DFT results

Crystal, Space group, Theory, Result
Mg2HgPb, "Fm-3m, cubic", DFT-PBEsol, cell volume 363.2 Å³; number of atoms in the cell 16; volume per atom 22.70 Å³
IrCu, "Pm-3m, cubic", PET-OMat-S (machine-learned potential), cell volume 26.34 Å³; number of atoms in the cell 2
Mg6In2N, "Fm-3m, cubic", PET-OMAD-S (machine-learned potential), cell volume 686.9 Å³; number of atoms in the cell 36
LaPt2Ag3, "P6/mmm, hexagonal", r2SCAN+rVV10, cell volume 117.6 Å³; number of atoms in the cell 6
SiPF, "P3m1, trigonal", r2SCAN+rVV10, cell volume 57.27 Å³; number of formula units Z 1
TiCoSi, "Pnma, orthorhombic", DFT-r2SCAN, cell volume (12 atoms) 153.6 Å³
TiGa2, I41/amd, DFT-r2SCAN, cell volume 369.4 Å³; number of formula units Z 8
TiSn2O6, "P-421m, tetragonal", DFT-r2SCAN, cell volume 207.5 Å³; number of formula units Z 2
TaNb2VC2, "Cm, monoclinic", DFT-r2SCAN, cell volume 159.4 Å³; number of formula units Z 2
K2SrPaSe4, "P2/m, monoclinic", r2SCAN+rVV10, cell volume (8 atoms) 248.7 Å³
ZrMoSiN, "R3m, rhombohedral", DFT-r2SCAN, "cell volume (hexagonal axes, Z = 3) 171.3 Å³"
Ca3AgSn2, "Pnma, orthorhombic", DFT-r2SCAN, cell volume 683.5 Å³; number of atoms in the cell 24
In2GaAlAs4, I-4, DFT-r2SCAN, cell volume 407.2 Å³; number of formula units Z 2; volume per atom 25.45 Å³
Cu2ZnSnS4, "I-4, tetragonal", DFT (LDA), cell volume (16 atoms) 302.1 Å³
In3CuCl4, I-42m, DFT-PBEsol, cell volume (16 atoms) 543.0 Å³
Pd2Se3, "R-3, rhombohedral", DFT-r2SCAN, cell volume (hexagonal axes) 627.3 Å³; number of formula units Z 6
LiNbO3-type ZnSnO3, -, r2SCAN+rVV10, "cell volume (hexagonal axes, 30 atoms) 334.5 Å³"
WAl, "Fd-3m, cubic", DFT-r2SCAN, cell volume 240.8 Å³; number of formula units Z 8
Ti5Al4Si, P4/m, DFT-r2SCAN, cell volume (Z = 1) 156.3 Å³
Si6As, "Pnma, orthorhombic", DFT-r2SCAN, cell volume (Z = 4) 569.0 Å³
TaWRu3Co3, "P4mm, tetragonal", PET-MAD-S 1.6 (machine-learned potential), cell volume 103.9 Å³; number of atoms in the cell 8
AgAl3Bi2Se2, "P-4m2, tetragonal", MS-PBEl, cell volume 230.3 Å³; number of atoms in the cell 8
Ga2S2Se, "Imm2, orthorhombic", PET-OMAD-S (machine-learned potential), cell volume 222.3 Å³; number of formula units Z 2
wurtzite AlSb, "P63mc, hexagonal", DFT-r2SCAN, cell volume 118.2 Å³; number of atoms in the cell 4